formula & method & result \\
\hline
β-Al$_{1.5}$In$_{0.25}$Ga$_{0.25}$O$_3$/β-(Al$_x$Ga$_{1-x}$)$_2$O$_3$ (x = 0.75) on a (010) β-Al$_{1.25}$Ga$_{0.75}$O$_3$ substrate & a dielectric-dependent hybrid+SOC & electron barrier from the first layer into the second 0.610 eV; calculated first layer's gap 6.444 eV; calculated second layer's gap 7.003 eV \\
In$_{0.625}$Ga$_{0.375}$As$_{0.125}$P$_{0.875}$/In$_{0.4375}$Al$_{0.125}$Ga$_{0.4375}$As$_{0.5}$P$_{0.5}$ on a (001) GaAs substrate & HSE06+SOC & electron barrier from the first layer into the second 0.078 eV; hole barrier from the first layer into the second -0.109 eV; calculated first layer's gap 1.579 eV; calculated second layer's gap 1.548 eV \\
Zn$_x$Cd$_{1-x}$S (x = 0.5625)/ZnSe on a (001) Zn$_{0.5625}$Cd$_{0.4375}$S substrate & HSE06+SOC & electron barrier from the first layer into the second 0.346 eV; hole barrier from the first layer into the second -0.683 eV; calculated first layer's gap 2.67 eV; calculated second layer's gap 2.33 eV \\
MgS$_{1-x}$Te$_x$ (x = 0.5625)/CdS$_{1-x}$Se$_x$ (x = 0.1875) on a (001) InP substrate & HSE06+SOC & electron barrier from the first layer into the second -1.477 eV; hole barrier from the first layer into the second 0.740 eV; calculated first layer's gap 2.641 eV; calculated second layer's gap 1.905 eV \\
In0.1875Al0.125Ga0.6875As0.6875P0.3125/In0.0625Al0.1875Ga0.75As0.8125P0.1875 on GaAs(001) & HSE06+SOC & electron barrier from the first layer into the second 0.0807 eV; hole barrier from the first layer into the second -0.0138 eV; calculated first layer's gap 1.59 eV; calculated second layer's gap 1.65 eV \\
Al$_{0.6875}$Ga$_{0.3125}$As$_{0.25}$P$_{0.625}$Sb$_{0.125}$/In$_x$Al$_{1-x}$P (x = 0.0625) on a (001) AlAs$_{0.375}$P$_{0.625}$ substrate & HSE06+SOC & electron barrier from the first layer into the second -0.226 eV; hole barrier from the first layer into the second 0.707 eV; calculated first layer's gap 1.659 eV; calculated second layer's gap 2.141 eV \\
Cd$_{0.8125}$Mg$_{0.1875}$S$_{0.125}$Se$_{0.875}$/CdSe$_{1-x}$Te$_x$ (x = 0.0625) on a (110) ZnTe substrate & HSE06+SOC & electron barrier from the first layer into the second -0.157 eV; hole barrier from the first layer into the second -0.302 eV; calculated first layer's gap 1.758 eV; calculated second layer's gap 1.298 eV \\
In$_x$Ga$_{1-x}$P (x = 0.3125)/Al$_{0.8125}$Ga$_{0.1875}$As$_{0.875}$P$_{0.125}$ on a (110) GaAs substrate & HSE06+SOC & electron barrier from the first layer into the second -0.017 eV; hole barrier from the first layer into the second 0.076 eV; calculated first layer's gap 1.924 eV; calculated second layer's gap 1.983 eV \\
β-Al0.5Ga1.5O3/β-Al0.5In0.5GaO3 on β-Ga2O3(010) & a dielectric-dependent hybrid+SOC & electron barrier from the first layer into the second -0.591 eV; calculated first layer's gap 5.440 eV; calculated second layer's gap 4.691 eV \\
In$_x$Ga$_{1-x}$As (x = 0.25)/Al$_x$Ga$_{1-x}$As (x = 0.1875) on a (001) GaAs substrate & HSE06+SOC & electron barrier from the first layer into the second 0.365 eV; hole barrier from the first layer into the second 0.219 eV; calculated first layer's gap 0.950 eV; calculated second layer's gap 1.53 eV \\
InAs$_{0.5}$P$_{0.25}$Sb$_{0.25}$/Al$_{0.6875}$Ga$_{0.3125}$As$_{0.1875}$Sb$_{0.8125}$ on a (001) InAs substrate & HSE06+SOC & electron barrier from the first layer into the second 1.180 eV; hole barrier from the first layer into the second -0.023 eV; calculated first layer's gap 0.223 eV; calculated second layer's gap 1.379 eV \\
ZnTe/Hg$_{0.4375}$Cd$_{0.125}$Mg$_{0.4375}$Se on a (001) ZnTe substrate & HSE06+SOC & electron barrier from the first layer into the second -1.395 eV; hole barrier from the first layer into the second 0.770 eV; calculated first layer's gap 1.989 eV; calculated second layer's gap 1.364 eV \\